Simulation summary

PtLi2N2 (space group P-3m1) by r2SCAN, of the electrons alone, at long wavelengths -> birefringence 1.051, optical index n 3.090
SnNaP (space group R3m) by r2SCAN, of the electrons alone, at long wavelengths -> birefringence 0.665, optical index n 2.991
KLiBe2F6 (space group P1) by r2SCAN, of the electrons alone, at long wavelengths -> birefringence 0.006, optical index n 1.350
elpasolite ScNaRb2F6 by r2SCAN, of the electrons alone, at long wavelengths -> birefringence 0.000, optical index n 1.460
GeI2 (space group P63mc) by r2SCAN, of the electrons alone, at long wavelengths -> birefringence 0.581, optical index n 2.694
Cd2BaI2Br4 (space group I4/mmm) by r2SCAN, of the electrons alone, at long wavelengths -> birefringence 0.041, optical index n 2.076
SnKAs (space group R3m) by HSE06+D3, of the electrons alone, at long wavelengths -> birefringence 0.746, optical index n 2.910
SnBiSe2Br (space group C2/m) by r2SCAN, of the electrons alone, at long wavelengths -> birefringence 0.808, optical index n 3.718
SnS (space group P21/m) by r2SCAN, of the electrons alone, at long wavelengths -> birefringence 0.471, optical index n 3.750 [measured: SnS (orthorhombic): refractive index 3.6 (single crystal, infrared, extrapolated to zero wavelength, excluding lattice and free-carrier parts, infrared reflection)]
RbB2F7 (space group C2) by r2SCAN, of the electrons alone, at long wavelengths -> birefringence 0.013, optical index n 1.346
TlSbO3 (space group Fd-3m) by r2SCAN, of the electrons alone, at long wavelengths -> birefringence 0.000, optical index n 2.450
YNbO4 (space group I41/amd) by HSE06, of the electrons alone, at long wavelengths -> birefringence 0.134, optical index n 1.891
TlSCN (space group Pbcm) by r2SCAN, of the electrons alone, at long wavelengths -> birefringence 0.245, optical index n 2.161
KTlCl2 (space group P4/mmm) by r2SCAN, of the electrons alone, at long wavelengths -> birefringence 0.080, optical index n 1.896
PtK2Cl4 (space group P4/mmm) by r2SCAN, of the electrons alone, at long wavelengths -> birefringence 0.116
LaCN2F (space group Cmcm) by HSE06, of the electrons alone, at long wavelengths -> birefringence 0.351, optical index n 1.957
TlPbF3 (space group R3c) by HSE06, of the electrons alone, at long wavelengths -> birefringence 0.061, optical index n 1.756